Compound & Symmetry & Functional & Unit cell volume [Å³] & Number of formula units Z \\
\hline
Zn$_{3}$Ge$_{2}$Te$_{5}$ & Cm, No. 8 & r2SCAN+rVV10 & 570.6 & 2 \\